| formula | space group | system | method | cleaving energy [J/m2] |
|---|---|---|---|---|
| LaHBr2 | P63/mmc | sheet, 2 layers | vdW-DF2 | 0.25 |